Computed values

Q: What does r²SCAN+rVV10 give for orthorhombic osmium diboride?
A: The volume of the conventional unit cell (Z = 2) is 54.60 Å³.

Task: estimate the DFT (PBE) result for BaPbV2Se6 (P-6m2).
Answer: volume of the unit cell (Z = 1) 247.2 Å³ and volume per atom 24.72 Å³

Task: estimate the r²SCAN+U result for AcGeMoO6 (P312).
Answer: unit cell volume 123.1 Å³ and number of formula units Z 1

Q: What does DFT (PBE) give for Pr2Co9B6 (R-3m)?
A: The conventional cell volume (hexagonal axes) is 583.9 Å³ and the number of formula units Z is 3.

Q: What does r2SCAN meta-GGA give for Ca2AlTaO6 (P21/c)?
A: The unit cell volume (Z = 2) is 221.2 Å³.

Task: estimate the PET-OMat-S+D3(BJ) (machine-learned potential) result for SnPtS4 (C2/m).
Answer: unit cell volume 243.5 Å³ and number of formula units Z 2

Task: estimate the LC-ωPBE+SOC result for Cs4Zn2SnSi (Amm2).
Answer: unit cell volume 642.1 Å³ and number of formula units Z 2

Task: estimate the DFT (PBEsol) result for Cd3Hg2Se5 (I-4m2).
Answer: unit cell volume 568.3 Å³ and number of formula units Z 2

Task: estimate the r2SCAN meta-GGA result for CuBe2GaS4 (I-4).
Answer: unit cell volume (Z = 2) 261.4 Å³

Q: What does HSE06 hybrid DFT give for Rb2MgHgF6 (Fm-3m)?
A: The unit-cell volume is 640.3 Å³ and the number of formula units Z is 4.

Task: estimate the r2SCAN meta-GGA result for Rh2B (Pnma).
Answer: cell volume V 137.6 Å³ and number of atoms in the cell 12

Task: estimate the HSEsol+SOC result for NiTi2Te4 (C2/m).
Answer: conventional cell volume (14 atoms) 303.2 Å³

Q: What does r²SCAN+SOC give for Sr3Zn3Bi2AsH3 (R3)?
A: The unit-cell volume (hexagonal axes, Z = 3) is 763.2 Å³ and the volume per atom is 21.20 Å³.

Q: What does PET-MAD-S 1.6 (machine-learned potential) give for indium monotelluride (InTe) (Fm-3m)?
A: The cell volume is 242.6 Å³, the number of formula units Z is 4 and the volume per atom is 30.32 Å³.

Q: What does PBE0 give for RbB2F7 (C2)?
A: The unit cell volume is 370.2 Å³, the number of atoms in the cell is 20 and the volume per atom is 18.51 Å³.

Q: What does r²SCAN+rVV10 give for Cu (Fm-3m)?
A: The unit cell volume (4 atoms) is 45.16 Å³.

Q: What does rev-vdW-DF2 give for CsAuCl3 (I4/mcm)?
A: The conventional cell volume (20 atoms) is 583.6 Å³.

Task: estimate the r2SCAN meta-GGA result for LaAg3Ti4O12 (Im-3).
Answer: unit cell volume 447.6 Å³ and number of formula units Z 2

Q: What does DFT-LDA give for MnNi2In (Fm-3m)?
A: The cell volume V (Z = 4) is 205.8 Å³.

Q: What does DFT (PBEsol) give for α-calcium?
A: The unit cell volume is 162.5 Å³ and the number of atoms in the cell is 4.

Task: estimate the DFT (PBEsol) result for NiCu3Ag2 (P-3m1).
Answer: unit cell volume (Z = 1) 78.56 Å³ and volume per atom 13.09 Å³

Task: estimate the r²SCAN+rVV10 result for CsCl-type rubidium bromide.
Answer: cell volume V (Z = 1) 67.72 Å³

Task: estimate the r2SCAN meta-GGA result for Hf2Au (I4/mmm).
Answer: volume of the unit cell 121.7 Å³ and number of formula units Z 2

Task: estimate the rVV10 result for Ge2SnF8 (C2/m).
Answer: volume of the unit cell 338.9 Å³, number of atoms in the cell 22 and volume per atom 15.40 Å³